Calculations on hole-type charge carriers in ordered GeSe$_{0.25}$S$_{0.75}$ in P-1 with HSE06 + SOC yield a Seebeck coefficient at 300 K and a carrier concentration of 1e+18 cm⁻³ of 518 μV K⁻¹, a Seebeck coefficient at 300 K and a carrier concentration of 1e+19 cm⁻³ of 322 μV K⁻¹, a Seebeck coefficient at 300 K and a carrier concentration of 1e+20 cm⁻³ of 149 μV K⁻¹ and a Seebeck coefficient at 300 K and a carrier concentration of 1e+21 cm⁻³ of 62 μV K⁻¹.
Calculations on hole-type charge carriers in zinc molybdenum oxide in P2/c with HSE06 + SOC yield a Seebeck coefficient at 300 K and a carrier concentration of 1e+18 cm⁻³ of 736 μV K⁻¹, a Seebeck coefficient at 300 K and a carrier concentration of 1e+19 cm⁻³ of 538 μV K⁻¹, a Seebeck coefficient at 300 K and a carrier concentration of 1e+20 cm⁻³ of 340 μV K⁻¹ and a Seebeck coefficient at 300 K and a carrier concentration of 1e+21 cm⁻³ of 153 μV K⁻¹.
Calculations on mobile electrons in Ba$_{2}$GeS$_{4}$ in P2$_{1}$/m with r2SCAN + SOC yield a Seebeck coefficient at 300 K and a carrier concentration of 1e+18 cm⁻³ of -541 μV K⁻¹, a Seebeck coefficient at 300 K and a carrier concentration of 1e+19 cm⁻³ of -345 μV K⁻¹, a Seebeck coefficient at 300 K and a carrier concentration of 1e+20 cm⁻³ of -164 μV K⁻¹ and a Seebeck coefficient at 300 K and a carrier concentration of 1e+21 cm⁻³ of -35 μV K⁻¹.
Calculations on mobile electrons in cubic antiperovskite Rb$_{3}$OBr with HSE06 + SOC yield a Seebeck coefficient at 300 K and a carrier concentration of 1e+18 cm⁻³ of -368 μV K⁻¹, a Seebeck coefficient at 300 K and a carrier concentration of 1e+19 cm⁻³ of -181 μV K⁻¹ and a Seebeck coefficient at 300 K and a carrier concentration of 1e+20 cm⁻³ of -53 μV K⁻¹.
Calculations on hole-type charge carriers in Ba$_{2}$ZnHfS$_{5}$ in Cmc2$_{1}$ with HSE06 + SOC yield a Seebeck coefficient at 300 K and a carrier concentration of 1e+18 cm⁻³ of 537 μV K⁻¹, a Seebeck coefficient at 300 K and a carrier concentration of 1e+19 cm⁻³ of 344 μV K⁻¹, a Seebeck coefficient at 300 K and a carrier concentration of 1e+20 cm⁻³ of 180 μV K⁻¹ and a Seebeck coefficient at 300 K and a carrier concentration of 1e+21 cm⁻³ of 56 μV K⁻¹.
Calculations on mobile electrons in ordered Sn$_{0.5}$Ge$_{0.5}$O$_{2}$ in I4$_{1}$md with r2SCAN + SOC yield a Seebeck coefficient at 300 K and a carrier concentration of 1e+18 cm⁻³ of -308 μV K⁻¹, a Seebeck coefficient at 300 K and a carrier concentration of 1e+19 cm⁻³ of -132 μV K⁻¹ and a Seebeck coefficient at 300 K and a carrier concentration of 1e+20 cm⁻³ of -35 μV K⁻¹.
With r2SCAN + SOC, we obtain for mobile electrons in KPb$_{2}$Br$_{5}$ in I4/mcm a Seebeck coefficient at 300 K and a carrier concentration of 1e+18 cm⁻³ of -522 μV K⁻¹, a Seebeck coefficient at 300 K and a carrier concentration of 1e+19 cm⁻³ of -325 μV K⁻¹, a Seebeck coefficient at 300 K and a carrier concentration of 1e+20 cm⁻³ of -139 μV K⁻¹ and a Seebeck coefficient at 300 K and a carrier concentration of 1e+21 cm⁻³ of -43 μV K⁻¹.
With HSE06 + SOC, we obtain for mobile electrons in strontium dialuminate in C2/c a Seebeck coefficient at 300 K and a carrier concentration of 1e+18 cm⁻³ of -386 μV K⁻¹, a Seebeck coefficient at 300 K and a carrier concentration of 1e+19 cm⁻³ of -196 μV K⁻¹ and a Seebeck coefficient at 300 K and a carrier concentration of 1e+20 cm⁻³ of -60 μV K⁻¹.
Calculations on mobile electrons in ZnBeTe$_{2}$ in P-4m2 with r2SCAN + SOC yield a Seebeck coefficient at 300 K and a carrier concentration of 1e+18 cm⁻³ of -348 μV K⁻¹, a Seebeck coefficient at 300 K and a carrier concentration of 1e+19 cm⁻³ of -164 μV K⁻¹, a Seebeck coefficient at 300 K and a carrier concentration of 1e+20 cm⁻³ of -56 μV K⁻¹ and a Seebeck coefficient at 300 K and a carrier concentration of 1e+21 cm⁻³ of -48 μV K⁻¹.
With r2SCAN + SOC, we obtain for hole-type charge carriers in Ca$_{3}$ZnGe$_{5}$O$_{14}$ in P321 (remark: The holes are so heavy that they may hop rather than move in bands, which the calculation assumes) a Seebeck coefficient at 300 K and a carrier concentration of 1e+18 cm⁻³ of 778 μV K⁻¹, a Seebeck coefficient at 300 K and a carrier concentration of 1e+19 cm⁻³ of 579 μV K⁻¹, a Seebeck coefficient at 300 K and a carrier concentration of 1e+20 cm⁻³ of 380 μV K⁻¹ and a Seebeck coefficient at 300 K and a carrier concentration of 1e+21 cm⁻³ of 176 μV K⁻¹.
Calculations on hole-type charge carriers in BaAgAuGeSe$_{4}$ in C2 with r2SCAN + SOC (remark: The undoped crystal's own electrons and holes change the coefficient by 10 μV/K or more up to 10¹⁸ per cm³ at 600 K and up to 10¹⁹ at 900 K, and the second set's often at heavier doping and lower temperature too. Those values hang on the gap, and on giving electrons and holes the same relaxation time. r2SCAN usually makes a gap too narrow. HSE06 gives these bands a gap of 0.81 eV) yield a Seebeck coefficient at 300 K and a carrier concentration of 1e+18 cm⁻³ of 394 μV K⁻¹, a Seebeck coefficient at 300 K and a carrier concentration of 1e+19 cm⁻³ of 203 μV K⁻¹ and a Seebeck coefficient at 300 K and a carrier concentration of 1e+20 cm⁻³ of 60 μV K⁻¹.
Calculations on hole-type charge carriers in digallium trisulfide in I4$_{1}$md with HSE06 + SOC yield a Seebeck coefficient at 300 K and a carrier concentration of 1e+18 cm⁻³ of 582 μV K⁻¹, a Seebeck coefficient at 300 K and a carrier concentration of 1e+19 cm⁻³ of 386 μV K⁻¹, a Seebeck coefficient at 300 K and a carrier concentration of 1e+20 cm⁻³ of 206 μV K⁻¹ and a Seebeck coefficient at 300 K and a carrier concentration of 1e+21 cm⁻³ of 70 μV K⁻¹.